Computed values

GGA-PBEsol gives K$_{2}$FeGeTe$_{4}$ (space group I$\bar{4}$2m) (+1% uniaxial strain along [001], other dimensions held) (remark: without LO-TO splitting) a top zone-centre optical mode of 241 1/cm.
r²SCAN gives LuPt$_{2}$Si$_{2}$ (space group I4/mmm) an imaginary part of the interband dielectric function at 3 eV of 10 and an imaginary part of the interband dielectric function at 5 eV of 7.9.
r2SCAN+rVV10 predicts that IrTeBr (space group Pmmn) has an electronic DOS in a window of about ±0.2 eV centered on the Fermi energy of 0.139 states/eV per atom.
r²SCAN predicts that A15 Mo3Sn (space group Pm-3n) has a lowest zone-center optical phonon frequency (negative if imaginary) of 105.3 1/cm.